Calculated properties

| Crystal | Space group | System | Theory | Remark | Result |
|---|---|---|---|---|---|
| Hf2TaS2Se4 | P3m1 | - | HSE06+D3(BJ) | - | D(E) averaged from about 0.2 eV below to about 0.2 eV above E_F 0.152 states/eV per atom |
| hexagonal TiS | P-6m2, #187 | under +1.5% shear between [1-100] and [0001] | hybrid DFT (HSE06) | - | D(E) averaged from about 0.2 eV below to about 0.2 eV above E_F 0.102 states/eV per atom; strain energy 1.612 meV/atom; shear stress 2.378 GPa |
| Ti2VPtN | P4/mmm | -1.5% biaxial strain in the (110) plane | OFR2 | - | D(E) averaged from about 0.2 eV below to about 0.2 eV above E_F 0.589 states/eV per atom; strain energy 8.728 meV/atom; average in-plane stress (σ_xx + σ_yy)/2 (tensile > 0) -7.247 GPa |
| tetragonal W3Ta5 | P4/mmm, #123 | - | MN15-L | - | D(E) averaged from about 0.2 eV below to about 0.2 eV above E_F 0.901 states/eV per atom |
| cubic Sn3Y | - | - | PBEsol+SOC | - | D(E) averaged from about 0.2 eV below to about 0.2 eV above E_F 0.552 states/eV per atom |
| trigonal PtVS3Te | P3m1, #156 | - | r²SCAN-L | - | D(E) averaged from about 0.2 eV below to about 0.2 eV above E_F 0.459 states/eV per atom; spin polarization near E_F 84.48 %; maximum local spin moment 1.408 Bohr magnetons |
| orthorhombic AlWO4 | Cmmm, #65 | (001)-plane biaxial strain: +2% | r²SCAN+SOC | - | D(E) averaged from about 0.2 eV below to about 0.2 eV above E_F 0.178 states/eV per atom |
| monoclinic AlMn3Te6 | Pm, #6 | - | DFT (PBEsol) | doubtful: the average over energy may be far from the value at the Fermi level itself, and can even change the other way | D(E) averaged from about 0.2 eV below to about 0.2 eV above E_F 0.500 states/eV per atom |
| hexagonal InSc4N2S | P-6m2, #187 | - | hybrid DFT (HSE06) | - | D(E) averaged from about 0.2 eV below to about 0.2 eV above E_F 0.353 states/eV per atom |
| Ti2Ag | I4/mmm | -1.5% uniaxial strain along [001], other dimensions held | DFT (r2SCAN) | - | D(E) averaged from about 0.2 eV below to about 0.2 eV above E_F 0.539 states/eV per atom; avg. Fermi velocity v_F 3.903 10⁵ m/s; strain energy 1.629 meV/atom; uniaxial stress (+ tensile, − compressive) -2.326 GPa |
| tetragonal AuRhMg4 | P4/mmm, #123 | - | WC | - | D(E) averaged from about 0.2 eV below to about 0.2 eV above E_F 0.280 states/eV per atom |
| Ni2Ag6In | Immm | - | DFT (LDA) | - | D(E) averaged from about 0.2 eV below to about 0.2 eV above E_F 0.396 states/eV per atom |
| trigonal Sc3YC2Se2 | P3m1, #156 | using the YSc3C2S2 cell parameters | DFT (LDA) | - | D(E) averaged from about 0.2 eV below to about 0.2 eV above E_F 0.105 states/eV per atom |
| cubic PtTa | Pm-3m, #221 | - | MS2 | - | D(E) averaged from about 0.2 eV below to about 0.2 eV above E_F 1.321 states/eV per atom; avg. Fermi velocity v_F 4.609 10⁵ m/s |
| trigonal Zr2S3Te | P3m1, #156 | (0001)-plane biaxial strain: -1% | hybrid DFT (HSE06) | - | D(E) averaged from about 0.2 eV below to about 0.2 eV above E_F 0.172 states/eV per atom |
| tetragonal Mo5Ge2Si3 | P4/mmm, #123 | - | rev-vdW-DF2 | - | D(E) averaged from about 0.2 eV below to about 0.2 eV above E_F 0.999 states/eV per atom |
| rhombohedral InGaSe2 | R3m, #160 | - | DFT (r2SCAN) | - | D(E) averaged from about 0.2 eV below to about 0.2 eV above E_F 0.055 states/eV per atom |
| tetragonal Pt7Co | I4/mmm, #139 | - | DFT (r2SCAN) | - | D(E) averaged from about 0.2 eV below to about 0.2 eV above E_F 1.011 states/eV per atom; spin polarization near E_F -4.97 %; maximum local spin moment 2.336 Bohr magnetons |
| TaRhCu4 | F-43m | - | SCAN+rVV10 | - | D(E) averaged from about 0.2 eV below to about 0.2 eV above E_F 0.279 states/eV per atom |
| tetragonal ZnRu3Hf4 | P4/mmm, #123 | - | HSE03+SOC | - | D(E) averaged from about 0.2 eV below to about 0.2 eV above E_F 0.156 states/eV per atom |
| tetragonal CuCo2Ta | P4/mmm, #123 | - | DFT (PBEsol) | - | D(E) averaged from about 0.2 eV below to about 0.2 eV above E_F 0.170 states/eV per atom; avg. Fermi velocity v_F 4.178 10⁵ m/s; Voigt–Reuss–Hill shear modulus 118.6 GPa; Young's modulus (Voigt–Reuss–Hill average) 306.4 GPa; C11 368.1 GPa; C12 154.7 GPa |
| MAX-phase GaTa2C | - | +2.25% axial strain in the [1-100] direction | r²SCAN+rVV10 | - | D(E) averaged from about 0.2 eV below to about 0.2 eV above E_F 0.384 states/eV per atom |
| TaNbVN3 | P3m1 | +0.5% biaxial strain in the (0001) plane | rev-vdW-DF2 | - | D(E) averaged from about 0.2 eV below to about 0.2 eV above E_F 0.140 states/eV per atom; strain energy 1.159 meV/atom; average in-plane stress (σ_xx + σ_yy)/2 (tensile > 0) 3.603 GPa |
| tetragonal GaNi2Ti3 | P4/mmm, #123 | - | DFT (LDA) | - | D(E) averaged from about 0.2 eV below to about 0.2 eV above E_F 1.046 states/eV per atom |
| tetragonal Co2BeSi | P4/mmm, #123 | - | DFT (PBEsol) | - | D(E) averaged from about 0.2 eV below to about 0.2 eV above E_F 0.413 states/eV per atom; avg. Fermi velocity v_F 2.639 10⁵ m/s; Voigt–Reuss–Hill shear modulus 129.3 GPa; Young's modulus (Voigt–Reuss–Hill average) 328.2 GPa; C11 352.2 GPa; C12 197.6 GPa |
| Ti4CdC2P | P-6m2 | on the lattice of Ti4InC2P | r²SCAN+SOC | - | D(E) averaged from about 0.2 eV below to about 0.2 eV above E_F 0.560 states/eV per atom |
| orthorhombic AlLa2Si2 | Immm, #71 | using the La2InSi2 cell parameters | r²SCAN+D3(BJ) | - | D(E) averaged from about 0.2 eV below to about 0.2 eV above E_F 0.673 states/eV per atom |
| tetragonal Bi5InBa2 | I4mm, #107 | -3.6% axial strain in the [110] direction | HSE03+SOC | - | D(E) averaged from about 0.2 eV below to about 0.2 eV above E_F 0.583 states/eV per atom |
| orthorhombic Pd2B | Pnnm, #58 | (100)-plane biaxial strain: -3.6% | DFT (LDA) | - | D(E) averaged from about 0.2 eV below to about 0.2 eV above E_F 0.266 states/eV per atom |
| tetragonal Co2YP2 | I4/mmm, #139 | -2.4% equibiaxial strain in (100), other strain components zero | vdW-DF-cx | - | D(E) averaged from about 0.2 eV below to about 0.2 eV above E_F 0.493 states/eV per atom; spin polarization near E_F -9.03 %; maximum local spin moment 0.586 Bohr magnetons |
| tetragonal CuHfSiAs | P4/nmm, #129 | (100)-oriented surface, t_film = 5.4 Å | AM05 | - | D(E) averaged from about 0.2 eV below to about 0.2 eV above E_F 0.729 states/eV per atom |
| rhombohedral In4PSb3 | R3m, #160 | - | DFT (PBEsol) | - | D(E) averaged from about 0.2 eV below to about 0.2 eV above E_F 0.052 states/eV per atom |